{"compound": "ZrIr3 contact to AlGaAs2(001)", "method": "r²SCAN with HSE06 band edges", "remark": "this method failed its lab check", "electron barrier [eV]": 0.44, "hole barrier [eV]": 1.29}
{"compound": "MgHfZr6", "space_group": "P4/mmm", "method": "DFT-r2SCAN", "electrons per atom (filled shells, Hf 5d)": 2.9, "band centre from the Fermi level (filled shells, Hf 5d) [eV]": -1.50, "electrons per atom (filled shells, Zr 4d)": 3.2, "band centre from the Fermi level (filled shells, Zr 4d) [eV]": -1.35}
{"compound": "cubic BaSnO3(100)/cubic PbS(100) heterojunction", "method": "r²SCAN+rVV10 with HSE06 band edges", "valence offset (film less substrate) [eV]": -2.52, "conduction offset (film less substrate) [eV]": -0.379}
{"compound": "CuAu-ordered CuInS2", "space_group": "P-4m2", "method": "DFT-r2SCAN", "largest longitudinal e [C/m²]": 0.32, "largest longitudinal d [pC/N]": 4.2, "largest shear d [pC/N]": 9.2, "size of hydrostatic d [pC/N]": 0.0, "largest longitudinal g [mV m/N]": 38.5, "largest thickness coupling k2 [%]": 0.7}
{"compound": "orthorhombic MgSiN2", "space_group": "No. 33", "method": "r²SCAN with HSE06 band edges", "p type limit above valence band [eV]": 0.63, "n type limit below conduction band [eV]": 0.77}
{"compound": "G-phase Ni16Ta6Si7", "method": "DFT-r2SCAN", "elastic constant (C11) [GPa]": 426, "elastic constant (C12) [GPa]": 161, "elastic constant (C44) [GPa]": 130}
{"compound": "P-3m1 Sc2C(01-11) on Pnma PtGe(001)", "method": "r²SCAN+rVV10", "work of separation [J/m²]": 2.99, "shortest distance across [Å]": 1.97, "contact potential [eV]": -1.59}
{"compound": "Tl4CaPu3O12", "space_group": "Im-3m", "method": "r²SCAN+U", "field gradient Vzz (Tl) [×10²¹ V/m²]": 5.99, "field gradient's asymmetry (Tl)": 0.04, "field gradient Vzz (Ca) [×10²¹ V/m²]": -0.035, "field gradient's asymmetry (Ca)": 0.00, "quadrupole coupling size (Ca) [MHz]": 0.034, "highest NQR line (Ca) [MHz]": 0.007}
{"compound": "Ba3NbSn2O9", "space_group": "P-3m1", "method": "DFT-r2SCAN", "volume [Å³/atom]": 15}
{"compound": "ZnCd2MgS2O2", "space_group": "No. 6", "method": "DFT-PBEsol", "remark": "doubtful", "mean electronic relative permittivity": 5.604, "long-wavelength refractive index (mean over directions)": 2.367}
{"compound": "CoNaRb2F6", "space_group": "No. 71", "method": "r²SCAN+U", "bulk over shear modulus": 2.14, "longitudinal sound speed [km/s]": 4.38, "transverse sound speed [km/s]": 2.35, "mean sound speed [km/s]": 2.62, "Debye temperature [K]": 318, "minimum lattice thermal conductivity [W/(m K)]": 0.84}
{"compound": "CaLi2Si4S4", "space_group": "No. 164", "method": "G0W0@r²SCAN", "computed excess of the least direct gap over the band gap by G0W0, before the exciton [eV]": 0.00}